{"formula": "LiLa2NbO6", "sg": "No. 14", "xc": "r2SCAN", "root-mean-square displacement of lithium atoms along a at 298 K [Å]": 0.138, "rms displacement of Li along the b axis at 298 K [Å]": 0.140, "rms thermal displacement of Li atoms parallel to c at 298 K [Å]": 0.125, "root-mean-square displacement of lanthanum atoms along a at 298 K [Å]": 0.084, "rms displacement of La along the b axis at 298 K [Å]": 0.084, "rms thermal displacement of La atoms parallel to c at 298 K [Å]": 0.080}
{"formula": "SrTmSi4N7", "sg": "P63mc", "xc": "r2SCAN", "remark": "4f levels left out", "energy above the hull (EAH) [meV/atom]": 0.0, "density ρ [g/cm³]": 5.13}
{"formula": "BaCu2GeS4", "sg": "No. 152", "case": "V_Cu", "xc": "r2SCAN with HSE06 band edges", "E(0/-1) - E_VBM [eV]": 0.10, "E_CBM - E(0/-1) [eV]": 2.29}
{"formula": "MgIn2GeN4", "sg": "No. 121", "case": "temperature: 600 K", "xc": "r2SCAN", "median MFP of heat-carrying phonons [nm]": 110, "median velocity of the phonons responsible for heat conduction [km/s]": 3.4, "thermal-conductivity-weighted median phonon lifetime [ps]": 29}
{"formula": "Na2UTe3", "sg": "No. 12", "xc": "r2SCAN+rVV10", "average Bader volume of Na [Å³]": 10.2, "average Bader volume of U [Å³]": 22.8, "average Bader volume of Te [Å³]": 49.3}
{"formula": "Cd4Hg2STe5", "sg": "No. 156", "case": "-1% (0001) biaxial strain", "xc": "PBEsol", "remark": "without LO-TO splitting", "highest-frequency Γ mode without LO–TO splitting [cm-1]": 261}
{"formula": "Ho2Mo3Si4", "sg": "No. 14", "xc": "r2SCAN", "Ho 5d electron count per atom (filled states)": 2.4, "centre of gravity of the occupied Ho 5d states with respect to the Fermi energy [eV]": -3.05, "Mo 4d electron count per atom (filled states)": 5.4, "centre of gravity of the occupied Mo 4d states with respect to the Fermi energy [eV]": -2.63, "Si 3p electron count per atom (filled states)": 2.7, "centre of gravity of the occupied Si 3p states with respect to the Fermi energy [eV]": -3.62}
{"formula": "Cu4MnSi2S7", "sg": "No. 5", "case": "temperature: 300 K", "xc": "r2SCAN", "median MFP of heat-carrying phonons [nm]": 160, "median velocity of the phonons responsible for heat conduction [km/s]": 3.0, "thermal-conductivity-weighted median phonon lifetime [ps]": 43}